Computed values

Sc$_3$SI$_4$Br$_3$ (P3m1, trigonal) | r²SCAN+rVV10 shifted to the HSE06 gap | calculated absorption threshold measured from the band-gap energy: 0.30 eV | threshold energy for direct absorption of 10 per micrometer: 3.55 eV | α at 589 nm (direct transitions only): 0.00 per μm | ideal solar cell efficiency for a 0.5 μm thick absorber with direct absorption only: 5.5 %
NiVO$_4$ (Cm, monoclinic) | r²SCAN+U | logarithmic volume derivative of the magnetic moment: -0.10 | bulk modulus of elasticity: 101 GPa
ZrCoC (P-62m) | HSE12s | near-Fermi-level density of states (DOS, window half-width ≈ 0.2 eV): 0.185 states/eV per atom | near-E$_F$ spin polarization: 47.22 % | largest local spin magnetic moment μ$_{spin}$: 1.833 μ_B
TiPd$_2$Sn (I4/mmm, tetragonal) | DFT (PBEsol) | orientation-averaged ρλ product: 19.68 10⁻¹⁶ Ω m² | ρλ figure of merit for basal-plane transport: 19.86 10⁻¹⁶ Ω m² | ρλ along the c-axis: 19.36 10⁻¹⁶ Ω m² | ν$_H$: 0.424 | speed of sound (longitudinal, polycrystalline): 4.549 km s⁻¹ | polycrystalline shear wave velocity: 1.651 km s⁻¹
SrMgB$_2$O$_5$ (P2$_1$/c, monoclinic) | r2SCAN meta-GGA | bulk-to-shear modulus ratio: 2.30 | longitudinal wave speed c$_L$: 6.34 km s⁻¹ | shear wave velocity: 3.32 km s⁻¹ | Debye sound velocity v$_D$: 3.72 km s⁻¹ | Debye characteristic temperature: 494 K | κ$_L$,min: 1.4 W/mK
KV$_4$O$_{10}$ (Cmcm, orthorhombic) | r²SCAN+D3 (remark: in its own antiferromagnetic order) | net magnetic moment μ: 0.00 μB/atom
La$_2$MgPd$_4$P$_3$ (P-4m2, tetragonal) | r2SCAN meta-GGA | imaginary part of the interband dielectric function at 0.5 eV: 49 | imaginary part of the interband dielectric function at 0.75 eV: 37 | imaginary part of the interband dielectric function at 1 eV: 22 | imaginary part of the interband dielectric function at 1.25 eV: 14 | imaginary part of the interband dielectric function at 1.5 eV: 13 | imaginary part of the interband dielectric function at 2 eV: 13
Na$_2$Nb$_2$(P$_2$O$_7$)$_3$ (P6$_3$/m, hexagonal) | r2SCAN meta-GGA | DOS effective mass m$_d$* of the conduction band: 2.1 mₑ | conduction band effective density of states N$_c$ at 300 K: 7.9e+19 per cm³ | energy distance from the lowest conduction band to the next: 0.00 eV | valence-band hole effective mass: 5.0 mₑ | valence band DOS mass: 5.2 mₑ | valence band effective density of states N$_v$ at 300 K: 2.9e+20 per cm³
D8m V$_5$Si$_3$, (001) surface | r2SCAN meta-GGA | surface energy per unit area: 2.45 J/m²
Sc6IrCu5 (Cmmm) | r2SCAN meta-GGA | ρλ along the worst axis: 14.4 ×10⁻¹⁶ Ω m²
amorphous Al-Si-O-N (cation ratio Al:Si = 56:44, N/(N+O) = 0.36) | r2SCAN meta-GGA (remark: a learned potential made the glass) | DC dielectric constant: 8.160
Nb$_2$VRu$_5$B$_2$ (P4/mbm, tetragonal) | r2SCAN meta-GGA | Drude plasma energy ħΩ_p: 2.84 eV | RMS Fermi velocity: 4.26 ×10⁵ m/s | bulk resistivity × electron mean free path: 28.8 ×10⁻¹⁶ Ω m² | plasma frequency along the direction where it is lowest: 1.39 eV | largest intraband plasma frequency: 4.51 eV | ρλ product along the best axis: 12.7 ×10⁻¹⁶ Ω m²
Sr$_2$Pd$_3$AuGa$_4$ (P-4m2, tetragonal) | r2SCAN meta-GGA | occupation n_4d per Pd atom: 9.4 | band center ε_4d − E$_F$ of occupied Pd states: -3.32 eV | occupation n_5d per Au atom: 9.6 | band center ε_5d − E$_F$ of occupied Au states: -5.17 eV | occupation n_4s per Ga atom: 1.4 | band center ε_4s − E$_F$ of occupied Ga states: -6.39 eV
CdZn$_3$O$_4$ (P-4m2, tetragonal), -2.25% biaxial strain in the (001) plane, other dimensions held | WC | energy relative to the unstrained structure: 11.70 meV/atom | average in-plane stress (tensile positive): -6.856 GPa
BaYIn (P4/nmm, tetragonal) | r2SCAN meta-GGA | bulk elastic modulus: 29 GPa
Nb$_{15}$Co (Cmmm, orthorhombic), +1.6% uniaxial strain along [010] | r2SCAN meta-GGA | unit-cell parameter a: 6.507 Å | lattice constant b: 9.517 Å | c: 9.057 Å | density: 8.601 g/cm³ | average nearest-neighbor distance: 2.763 Å | shortest Nb–X distance (X in the first shell): 2.707 Å
CuAl$_2$SbTe$_2$ (I-4m2, tetragonal), (001) surface | r²SCAN+rVV10 (remark: may be polar) | surface energy per unit area: 1.11 J/m²
Zr6CuIn2 (P-62m) | r2SCAN meta-GGA (remark: metallic, and in good metals electrons carry most of the heat) | bulk-to-shear modulus ratio: 2.04 | longitudinal wave speed c$_L$: 4.98 km s⁻¹ | shear wave velocity: 2.71 km s⁻¹ | Debye sound velocity v$_D$: 3.02 km s⁻¹ | Debye characteristic temperature: 322 K | κ$_L$,min: 0.74 W/mK
La6C2NF3 (C2/m) | r2SCAN meta-GGA | Re(ε) at 633 nm: 0.61 | imaginary relative permittivity (2nk) at 633 nm: 3.2
wurtzite-kesterite Ag$_2$ZnSiS$_4$ | r2SCAN meta-GGA | Ag a-axis RMS displacement at 298 K: 0.151 Å | square root of the b-axis mean-square displacement of Ag at 298 K: 0.179 Å | √⟨u_c²⟩ of Ag at 298 K: 0.166 Å | Zn a-axis RMS displacement at 298 K: 0.120 Å | square root of the b-axis mean-square displacement of Zn at 298 K: 0.124 Å | √⟨u_c²⟩ of Zn at 298 K: 0.123 Å
CaNi3ZnC (P6/mmm) | r2SCAN meta-GGA | ρλ along the worst axis: 29.7 ×10⁻¹⁶ Ω m²
Ac$_2$Al$_2$Ge (Cmcm, orthorhombic) | r2SCAN meta-GGA | total DOS at the Fermi energy calculated with SOC: 0.46 per eV per atom
MgPd5Si2 (Immm) | r2SCAN meta-GGA | enthalpy of formation: -0.59 eV per atom
BiAlTeO6 (P312) | G₀W₀@r²SCAN | calculated E$_g$^G₀W₀: 4.59 eV